rSCAN run on PdCu (R-3m, rhombohedral) finished: cell volume V (hexagonal axes) = 80.63 Å³, number of atoms in the cell = 6, volume per atom = 13.44 Å³
DFT (PBEsol) run on Ga3Zr8Si5Te8 (P-4m2) finished: cell volume V = 493.4 Å³, number of atoms in the cell = 24
DFT (PBEsol) run on hcp Sc (P63/mmc) finished: cell volume V (2 atoms) = 47.30 Å³, volume per atom = 23.65 Å³
EAM (force field) run on delta-Ni2Al3 finished: cell volume V (Z = 1) = 78.66 Å³, volume per atom = 15.73 Å³
DFT (PBEsol) run on GaAl2Sb3 (I-4m2, tetragonal) finished: cell volume V = 349.1 Å³, number of formula units Z = 2
r2SCAN meta-GGA run on BaSr3In6Ga2Ge15 (R3, rhombohedral) finished: cell volume V (hexagonal axes, Z = 6) = 4181 Å³
AM05 run on CuZnAl4 (I422, tetragonal) finished: cell volume V = 181.3 Å³, number of formula units Z = 2, volume per atom = 15.11 Å³
DFT (PBEsol) run on ZnTe (F-43m) finished: cell volume V (Z = 4) = 230.4 Å³, volume per atom = 28.80 Å³
r2SCAN+rVV10 run on GeS (P4/m, tetragonal) finished: cell volume V = 401.1 Å³, number of formula units Z = 8
r2SCAN meta-GGA run on BaPt2SbAs (P21/m, monoclinic) finished: cell volume V (10 atoms) = 227.5 Å³
r2SCAN+D4 run on AgPS3 (C2/m, monoclinic) finished: cell volume V (20 atoms) = 423.4 Å³, volume per atom = 21.17 Å³
r2SCAN meta-GGA run on Mg3Mn5O4(BO3)4 (P1, triclinic) finished: cell volume V (28 atoms) = 275.2 Å³, volume per atom = 9.830 Å³
rMS-RPBEl run on BaCa2ScTi2O9 (P-3m1, trigonal) finished: cell volume V (Z = 1) = 193.8 Å³
r2SCAN meta-GGA run on Nb7O11 (P-4m2, tetragonal) finished: cell volume V = 217.4 Å³, number of atoms in the cell = 18
rMS-RPBEl run on cubic perovskite SrTaO3 finished: cell volume V = 67.08 Å³, number of formula units Z = 1, volume per atom = 13.42 Å³
r2SCAN+rVV10 run on Pt2Rh (I4/mmm, tetragonal) finished: cell volume V (Z = 2) = 88.24 Å³